Simulation summary

Within PW91, RuRh2Co3 (P3m1) (remark: another spin order may be lower) is found to have a M_tot per f.u. of 5.04 μB.